Computed values

Compound	Symmetry	System	Theory	Remark	Result
HfO2–La2O3–Al2O3 glass (74.2 mol% HfO2, 15.1 mol% La2O3, 10.7 mol% Al2O3)	-	-	r²SCAN+rVV10	a learned potential made the glass; this method failed its lab check; its conductivities tend to be low	Allen-Feldman thermal conductivity (600 K) 0.916 W/(m K)
orthorhombic Mg2 O4 Pd1	Imma	conduction-band electrons	r²SCAN + spin-orbit coupling	The undoped crystal's own electrons and holes change the coefficient by 10 μV/K or more up to 10¹⁸ per cm³ at 900 K, and the second set's often at heavier doping and lower temperature too. Those values hang on the gap, and on giving electrons and holes the same relaxation time. r2SCAN usually makes a gap too narrow. HSE06 gives these bands a gap of 2.47 eV	highest power factor over relaxation time (300 K) 15 ×10¹⁰ W/(m K² s); highest power factor over relaxation time (600 K) 39 ×10¹⁰ W/(m K² s); highest power factor over relaxation time (900 K) 60 ×10¹⁰ W/(m K² s)
orthorhombic yttrium(III) selenide	Fddd	-	diffusion Monte Carlo on cohesion (with LDA's fixed nodes)	-	cohesive energy by diffusion Monte Carlo 5.53 eV per atom
orthorhombic Ga1 Pd1 Tb1	Pnma	-	r²SCAN	-	resistivity times mean free path along worst axis 24.8 ×10⁻¹⁶ Ω m²
orthorhombic Mo1 Rh2 V3	Cmmm	-	r²SCAN + spin-orbit coupling	-	spin magnetisation 0.41 T
monoclinic Bi3 La1 Te6	P2_1/m	F on the Te site (F_{Te}), 2e site (0.97, 0.25, 0.11)	HSE	-	transition level above valence band (+1/-1) 0.90 eV; transition level below conduction band (+1/-1) 0.23 eV
ZrMnPt2	Pmmm	-0.5% biaxial strain in the (001) plane	PBEsol+DMFT	not the ground state	largest lasting moment of a d shell in the paramagnet 2.935 μB; largest instantaneous moment of a d shell 3.250 μB
Ba2Sb	Fm-3m	-	HSE	-	bulk modulus 25 GPa
monoclinic CoC14N2H18O5	Pm	F on the O site (F_{O}) (site 1 of 5), 1 in every 5 substituted	r²SCAN+rVV10	-	lattice constant a 6.224 Å; lattice constant b 7.006 Å; lattice constant c 10.91 Å; mean distance from the doped site to its nearest neighbour 1.406 Å; change in volume per atom 5.050 %
rhombohedral Fr1 Lu1 Se2	R-3m	-	r²SCAN	-	volume 32.1 Å³ per atom
orthorhombic Ba2 F1 I1 O1	Cmme	-	r²SCAN+rVV10	-	electron effective mass 0.60 electron masses
monoclinic Rb1 Se2 Ti1	C2/c	(001) surface, d_slab = 5.5 Å	GAM	doubtful: it includes the strain energy of another functional's geometry	surface energy 0.52 J/m²